Calculated properties

With DFT (r2SCAN), we obtain for CoGa4 (R-3m) (remark: metallic, and in good metals electrons carry most of the heat) a B/G ratio of 1.75, a speed of longitudinal sound waves of 4.50 km s⁻¹, a transverse sound velocity of 2.56 km s⁻¹, an average sound velocity of 2.85 km s⁻¹, a θD of 333 K and a κ_min of 0.82 W m⁻¹ K⁻¹.
With r²SCAN+rVV10, we obtain for Rb4La3CeSe8 (R-3m) an elastic tensor component C11 of 70.8 GPa, an elastic tensor component C12 of 20.9 GPa, an elastic tensor component C13 of 22.9 GPa, an elastic tensor component C33 of 55.4 GPa, an elastic tensor component C44 of 22.8 GPa and an elastic tensor component C14 of -9.1 GPa.
With DFT (r2SCAN), we obtain for Na3Al(PO4)2 (C2/m) an elastic tensor component C11 of 188 GPa, an elastic tensor component C12 of 55.2 GPa, an elastic tensor component C13 of 51.0 GPa, an elastic tensor component C22 of 249 GPa, an elastic tensor component C23 of 38.3 GPa and an elastic tensor component C33 of 153 GPa.
Calculations on PrRhO3 (Pnma) with DFT (r2SCAN) yield a Vzz at the Rh nucleus of -2.79 ×10²¹ V/m² and an EFG asymmetry (Rh) of 0.68.